{"compound": "Ta-Pd compound Ta8Pd", "space_group": "I4/mmm", "method": "r2SCAN", "G [GPa]": 76.8, "Young's modulus E [GPa]": 205, "Poisson ratio (ν)": 0.34, "density [g/cm3]": 16.3, "B [GPa]": 208, "elastic anisotropy index Aᵁ": 0.06}
{"compound": "Zn4Se3S", "space_group": "P-43m", "system": "Li(Zn) defect, in the growth limit that most favours this defect", "method": "r2SCAN with HSE06 band edges", "remark": "further charges may be stable", "energy of defect formation with the Fermi level at the gap centre [eV]": -0.02}
{"compound": "hafnium zirconium tin carbide HfZr2SnC4", "space_group": "P3m1", "method": "PBEsol", "hole eff. mass (directional harmonic avg.) [m₀]": 1.121, "Voigt–Reuss–Hill shear modulus [GPa]": 47.26, "Hill Young's modulus E_H [GPa]": 128.3, "C11 [GPa]": 225.1, "C12 [GPa]": 121.6}
{"compound": "Co2(TeO3)Cl2", "space_group": "P21/m", "system": "at 300 K", "method": "r2SCAN+U+rVV10", "κ_lat [W m-1 K-1]": 2.8, "κ_L (isotopically pure) [W m-1 K-1]": 2.8, "lattice thermal conductivity of a polycrystal with 100 nm grains [W m-1 K-1]": 2.1, "phononic thermal diffusivity [mm²/s]": 1.3, "isochoric heat capacity per unit volume [MJ/(m³ K)]": 2.11, "anharmonic phonon line width in % of frequency (heat-capacity-weighted average)": 2.9}
{"compound": "Fm-3m SrO(100) on Fd-3m Si(100)", "method": "r2SCAN+rVV10", "work of separation (WoS) [J/m2]": 0.874, "shortest interfacial contact distance [angstrom]": 1.67, "interface dipole barrier [eV]": -3.04}
{"compound": "LaRh6SiAs3", "space_group": "P-6m2", "method": "r2SCAN", "reflectivity (450 nm) [%]": 53, "reflectivity (550 nm) [%]": 53, "reflectivity (633 nm) [%]": 52, "reflectivity (650 nm) [%]": 52}
{"compound": "Na2Te2O5", "space_group": "C2/c", "system": "Na(Te) defect, 8f position, fractional coordinates 0.06, 0.5, 0.18, synthesis conditions most favouring the defect", "method": "r2SCAN with HSE06 band edges", "remark": "further charges may be stable", "energy of defect formation with the Fermi level at the gap centre [eV]": 1.60}
{"compound": "Sr-Rh compound SrRh3", "space_group": "R-3m", "method": "r2SCAN", "formation energy [eV/atom]": -0.2}